Calculated properties

| crystal | space group | method | result |
|---|---|---|---|
| NbIr2Cu | P4/mmm | r2SCAN | unit cell volume (4 atoms) 57.44 Å³ |
| CuRh5 | P4/mmm | r2SCAN | unit cell volume 80.42 Å³; number of formula units Z 1 |